r²SCAN run on InYLi₂ in No. 225 finished: Li–In nearest-neighbor distance = 2.96 angstrom, Li–Y nearest-neighbor distance = 2.96 angstrom
r²SCAN run on InLa₂Ge in No. 38 finished: In–Ge nearest-neighbor distance = 2.80 angstrom, La–Ge nearest-neighbor distance = 3.26 angstrom
r²SCAN run on CuRh₅Zr₆ in No. 71 finished: Zr–Rh nearest-neighbor distance = 2.80 angstrom, Zr–Cu nearest-neighbor distance = 2.84 angstrom
r²SCAN run on Pd₂CaAs in No. 62 finished: Pd–As nearest-neighbor distance = 2.51 angstrom, Ca–As nearest-neighbor distance = 2.99 angstrom
r²SCAN run on RhCoBaP₂ in No. 119 finished: Co–P nearest-neighbor distance = 2.28 angstrom, Rh–P nearest-neighbor distance = 2.28 angstrom, Ba–P nearest-neighbor distance = 3.38 angstrom
r²SCAN run on LaCuAu in P-6m2 finished: Cu–Au nearest-neighbor distance = 2.60 angstrom, La–Cu nearest-neighbor distance = 3.24 angstrom
r²SCAN run on BeZn₃S₄ in No. 160 finished: Be–S nearest-neighbor distance = 2.09 angstrom, Zn–S nearest-neighbor distance = 2.31 angstrom
r2SCAN+U run on CsK2CrF6 in P21/c finished: Cr–F nearest-neighbor distance = 1.91 angstrom, K–F nearest-neighbor distance = 2.61 angstrom, Cs–F nearest-neighbor distance = 2.79 angstrom
r²SCAN run on Al₂Pt₂La in No. 139 finished: Pt–Al nearest-neighbor distance = 2.53 angstrom, La–Pt nearest-neighbor distance = 3.27 angstrom
r²SCAN run on In₃O₃N in No. 46 finished: In–N nearest-neighbor distance = 2.08 angstrom, In–O nearest-neighbor distance = 2.12 angstrom
r2SCAN+rVV10 run on P2NHF4 in P21/c finished: N–H nearest-neighbor distance = 1.02 angstrom, P–F nearest-neighbor distance = 1.59 angstrom
r2SCAN+rVV10 run on Bi₂In₂Sc₅ in No. 64 finished: NN In–In separation = 2.90 angstrom, Sc–In nearest-neighbor distance = 2.93 angstrom, Sc–Bi nearest-neighbor distance = 3.02 angstrom